First-principles data

## kappa-AlF₃, (110) facet, terminated by 2 F (out of 3 F), with F (out of 3 F) and Al₂F₂ beneath, from the bulk band edges
HSE06 results
surface ionization potential (IP): 14.4 eV

## AgS₂TaO₇ [Cmcm], (100) plane strained biaxially by -0.8%
optB88-vdW results
computed direct band gap: 2.193 eV

## GaAlB₂N₄ [Pm]
PBEsol results
average volume per atom: 8 A^3/atom

## Zr₂IrAl₃ [R-3m]
r2SCAN results
net magnetic moment μ: 0.0 μB per atom

## LiScAuTl [F-43m]
PET-OMat-S (machine-learned potential) results
bulk modulus B_0: 76 GPa

## Tl₆CoCl₈ [R-3m]
r2SCAN+U+rVV10 results
magnetic polarization J: 0.071 T

## Bi₃In₃S₈ [R-3m]
HSE06 with spin–orbit coupling results
intrinsic Seebeck coefficient along the a axis at 300 K: -5 μV K⁻¹
intrinsic Seebeck coefficient along the a axis at 600 K: -7 μV K⁻¹
intrinsic Seebeck coefficient along the a axis at 900 K: -9 μV K⁻¹
S_c (undoped, 300 K): -3 μV K⁻¹
S_c (undoped, 600 K): -6 μV K⁻¹
S_c (undoped, 900 K): -8 μV K⁻¹

## La₂Sc₂In₂O [I4/mmm], neutral interstitial H atom, 35 atoms per supercell, pure elements as reference
HSE06 results
remark: doubtful: it includes the strain energy of another functional's geometry
energy of formation: -0.7 eV

## Co₃Mn₃Sn₂O₁₆ [Cm]
r2SCAN+U shifted to the HSE06 gap results
n (λ = 589 nm, E at 15° to c): 2.50
n(589 nm) at 16° from the a axis: 2.81
refractive index n along [010] at λ = 589 nm: 2.81

## NiSb2O6 [P42/mnm], at 300 K
r2SCAN+U results
lattice thermal conductivity κ_L in the a direction: 28 W/m·K
lattice thermal conductivity κ_l in the b direction: 28 W/m·K
κ_L along c: 34 W/m·K

## NbV₃CN₃ [P3m1], in the NbW₃CN₃ lattice
PBEsol results
bulk resistivity at room temperature: 47 μΩ-cm

## EuLu₂Se₄ [Pnma]
r2SCAN+rVV10 results
Eu 5d electron count per atom (filled states): 1.3
Eu 4f electron count per atom (filled states): 6.9
VBM-referenced center of mass of the occupied Eu 4f partial DOS: -0.07 eV
Lu 5d electron count per atom (filled states): 1.9
Lu 4f electron count per atom (filled states): 14
VBM-referenced center of mass of the occupied Lu 4f partial DOS: -5.80 eV

## TlSr₂YCu₂O₇ [Pmm2]
r2SCAN results
energy above the hull (EAH): 0.0 meV per atom
atomization energy per atom: 4.99 eV/atom
volumetric mass density: 6.79 g/cm^3
formation energy per atom including spin-orbit coupling: -2.103 eV/atom

## Zn₁₀.₈In₉.₆Sn₉.₆Hf₈.₅O₆₁.₅ glass
r2SCAN+rVV10 results
remark: a learned potential made the glass
gravimetric density: 7.220 g/cm^3
E-modulus: 115.866 GPa
average cation CN: 5.544
mean bond distance: 2.091 angstrom
formation energy E_f: -2.214 eV/atom

## Na₄OBr₂ [I4/mmm], conduction electrons
r2SCAN with spin–orbit coupling results
Seebeck coefficient α for a doping density of 1e+18/cm³ at 600 K: -445 μV K⁻¹
Seebeck coefficient α for a doping density of 1e+19/cm³ at 600 K: -252 μV K⁻¹
Seebeck coefficient α for a doping density of 1e+20/cm³ at 600 K: -92 μV K⁻¹

## Al8GeO14 [Pmc21]
r2SCAN results
net magnetic moment μ: 0.0 μB per atom

## Zn₂SeTe [Pmn2₁]
TPSS results
average volume per atom: 26 A^3/atom

## Au2SnTe3 [P-3m1]
r2SCAN+rVV10 results
formation energy: -0.1 eV/atom

## Cs₂PaNp₃O₁₂ [P-1]
r2SCAN+U results
energy above the hull (EAH): 7 meV per atom
volumetric mass density: 6.61 g/cm^3

## wurtzite ZnO [P6₃mc], Zn-site Cu paired with Zn-site Sn
HSE06 results
remark: at or just beyond a band edge in HSE06
trap level E_t − E_v (+/0): 2.81 eV
trap depth E_c − E_t (+/0): -0.28 eV

## YZr3Al8 [P3m1]
r2SCAN results
ω_p: 2.45 eV
root-mean-square Fermi velocity: 3.21 ×10⁵ m/s
ρλ: 28.2 ×10⁻¹⁶ Ω m²
min. plasma freq.: 2.41 eV
ω_p,max: 2.47 eV
resistivity scaling figure of merit ρλ for the best axis: 26.9 ×10⁻¹⁶ Ω m²

## Ca₂Sb₂S₅ [P2₁/c], Ca-site Pr, Wyckoff site 4e at 0.33, 0.23, 0.17, growth conditions giving the lowest defect formation energy
r2SCAN+rVV10 with HSE06 band edges results
remark: further charges may be stable
defect formation energy with E_F halfway between the VBM and CBM: 0.26 eV

## Fe₂BiNbO₆ [R3]
vdW-DF-C09 results
net magnetic moment μ: 0.8 μB per atom

## Mg2MnPd5 [Pbam]
r2SCAN results
Bader partial charge averaged over Mg sites: 1.60 e
Bader partial charge averaged over Mn sites: 0.82 e
Bader partial charge averaged over Pd sites: -0.80 e

## C9H14BrCl3 [P-1]
r2SCAN+rVV10 shifted to the HSE06 gap results
refractive index n (λ → ∞): 1.71
ε_∞: 2.91
n(589 nm): 1.73
double refraction at long wavelengths: 0.099
Δn at 589 nm: 0.105
ν_d: 52

## BaPt₂Zn₂ [I4/mmm], +1.12% [100]/[001] shear strain
PBEsol results
lowest optical phonon frequency at Γ (imaginary shown as negative): 60.39 cm-1

## ReMoB2 [I-4m2], 1 + 1 superlattice
MACE-MPA-0 (machine-learned potential) results
G_VRH: 162.6 GPa
Young's modulus E in the Hill approximation: 430.6 GPa
maximum zone-centre vibrational frequency of the computational cell: 598.7 cm-1
ν (Hill average): 0.324
longitudinal acoustic velocity (polycrystalline average): 7.108 km s⁻¹
transverse acoustic velocity v_T in polycrystalline form: 3.629 km s⁻¹

## AgScS₂ [R-3m]
r2SCAN results
formation energy: -1.4 eV/atom

## CdI2-type HfSe₂
rev-vdW-DF2 results
lowest optical phonon frequency at Γ (imaginary shown as negative): 93.51 cm-1

## AcNp₂O₈ [C2/m]
r2SCAN results
magnetic polarization J: 0.066 T
spin polarization at E_F: 100 %

## BiAsSe₃ [P2₁/m]
HSE06 with spin–orbit coupling results
intrinsic thermopower at 300 K with a scattering rate proportional to the density of states: -211 μV K⁻¹
intrinsic thermopower at 600 K with a scattering rate proportional to the density of states: -16 μV K⁻¹
intrinsic thermopower at 900 K with a scattering rate proportional to the density of states: 10 μV K⁻¹

## KZrSnF7 [Pmna]
r2SCAN with spin–orbit coupling results
electronic band gap at the r2SCAN+SOC level: 4.34 eV